{"formula": "LiSi6C6", "sg": "P3m1, No. 156", "xc": "r2SCAN meta-GGA", "unit cell volume (26 atoms) [Å³]": 279.8}
{"formula": "CoMnFeO4", "sg": "C2/c", "xc": "r2SCAN+U", "volume of the conventional unit cell (28 atoms) [Å³]": 297.1, "volume per atom [Å³]": 10.61}
{"formula": "calcite-type InBO3", "sg": "R-3c, No. 167", "xc": "SevenNet-l3i5 (machine-learned potential)", "unit cell volume (hexagonal axes, 30 atoms) [Å³]": 326.8, "volume per atom [Å³]": 10.89}
{"formula": "KAuI2Br", "sg": "I4/mmm, No. 139", "xc": "r2SCAN+rVV10", "volume of the conventional unit cell [Å³]": 733.4, "number of atoms in the cell": 20, "volume per atom [Å³]": 36.67}
{"formula": "Ga2S3", "sg": "Cm", "xc": "Hartree-Fock", "conventional cell volume [Å³]": 535.6, "number of atoms in the cell": 20}
{"formula": "CdSnPAs", "sg": "R3m", "xc": "r2SCAN+D3(BJ)-ATM", "unit cell volume (hexagonal axes) [Å³]": 321.6, "number of formula units Z": 3}
{"formula": "γ-Cu2V2O7", "xc": "r2SCAN+U", "volume of the unit cell [Å³]": 268.4, "number of formula units Z": 2, "volume per atom [Å³]": 12.20}
{"formula": "WTi2SiC4", "sg": "P3m1, No. 156", "xc": "r2SCAN meta-GGA", "unit-cell volume [Å³]": 98.92, "number of atoms in the cell": 8}
{"formula": "LiCrGe2O6", "sg": "P21/c", "xc": "HSE06+D3", "volume of the conventional unit cell [Å³]": 423.2, "number of formula units Z": 4}
{"formula": "Co2PdSi6", "sg": "P-3m1, No. 164", "xc": "DFT (PBEsol)", "volume of the unit cell (Z = 1) [Å³]": 121.6}
{"formula": "Li3LaSb2", "sg": "P-3m1", "xc": "DFT (PBEsol)", "unit cell volume (Z = 1) [Å³]": 134.0}
{"formula": "TaAu6Ni", "sg": "P4/mmm", "xc": "PET-OMat-S (machine-learned potential)", "unit cell volume (Z = 1) [Å³]": 136.7}
{"formula": "Ti4W2C3As3", "sg": "C2/c, No. 15", "xc": "r2SCAN meta-GGA", "volume of the unit cell (Z = 4) [Å³]": 633.6, "volume per atom [Å³]": 13.20}
{"formula": "Ca6SnSiO2", "sg": "Fm-3m, No. 225", "xc": "mBEEF", "unit-cell volume [Å³]": 888.3, "number of formula units Z": 4}
{"formula": "Zn8RhGe6TaO24", "sg": "P-1", "xc": "r2SCANh", "volume of the conventional unit cell (40 atoms) [Å³]": 379.2}
{"formula": "NbRu3", "sg": "I4/mmm", "xc": "r2SCAN+rVV10", "volume of the unit cell [Å³]": 116.0, "number of formula units Z": 2, "volume per atom [Å³]": 14.50}
{"formula": "cubic GaAs", "xc": "HSEsol", "unit cell volume (Z = 4) [Å³]": 178.2, "volume per atom [Å³]": 22.28}
{"formula": "Cd4AgGaO6", "sg": "P2/m", "xc": "r2SCAN meta-GGA", "conventional cell volume (12 atoms) [Å³]": 151.3, "volume per atom [Å³]": 12.61}
{"formula": "ordered In0.6Al0.4P0.4Sb0.6", "sg": "R3m, No. 160", "xc": "GAM", "cell volume (hexagonal axes, 30 atoms) [Å³]": 911.8, "volume per atom [Å³]": 30.39}
{"formula": "Bi-IV", "xc": "DFT (PBE)", "volume of the unit cell (16 atoms) [Å³]": 518.9}
{"formula": "LiSrBO3", "sg": "P21/c, No. 14", "xc": "LAK", "unit cell volume [Å³]": 286.6, "number of atoms in the cell": 24}
{"formula": "ordered Cd0.5Hg0.5S0.5Te0.5", "sg": "P3m1, No. 156", "xc": "Stillinger-Weber (force field)", "unit cell volume [Å³]": 116.5, "number of atoms in the cell": 4, "volume per atom [Å³]": 29.11}
{"formula": "PtSnS2", "sg": "Pc", "xc": "r2SCAN+rVV10", "unit cell volume (Z = 18) [Å³]": 1516}
{"formula": "Ta3Nb7", "sg": "C2/m, No. 12", "xc": "DFT (PBEsol)", "volume of the unit cell [Å³]": 351.1, "number of formula units Z": 2}
{"formula": "KAuS3", "sg": "C2/c, No. 15", "xc": "r2SCAN+rVV10", "unit cell volume [Å³]": 513.0, "number of atoms in the cell": 20}
{"formula": "Tl4C2TeSe", "sg": "R3m, No. 160", "xc": "PET-MAD-S 1.6 (machine-learned potential)", "unit cell volume (hexagonal axes) [Å³]": 1240, "number of formula units Z": 6}
{"formula": "LiPtF6", "sg": "R-3, No. 148", "xc": "rSCAN", "conventional cell volume (hexagonal axes) [Å³]": 279.0, "number of formula units Z": 3}
{"formula": "LaEuPd4Si4", "sg": "P4/mmm, No. 123", "xc": "r2SCAN meta-GGA", "conventional cell volume [Å³]": 180.5, "number of formula units Z": 1}
{"formula": "NaAg2PoF", "sg": "P4/mmm, No. 123", "xc": "DFT-LDA", "unit cell volume [Å³]": 95.33, "number of atoms in the cell": 5}
{"formula": "Pa2Ni9P", "sg": "P-6m2, No. 187", "xc": "r2SCAN meta-GGA", "volume of the conventional unit cell (12 atoms) [Å³]": 158.0}
{"formula": "HgSb4", "sg": "P21/c, No. 14", "xc": "DFT (PBE)", "volume of the unit cell (Z = 2) [Å³]": 344.9}
{"formula": "Ga3P2Sb", "sg": "Cm, No. 8", "xc": "SevenNet-0 (machine-learned potential)", "unit cell volume [Å³]": 557.1, "number of atoms in the cell": 24}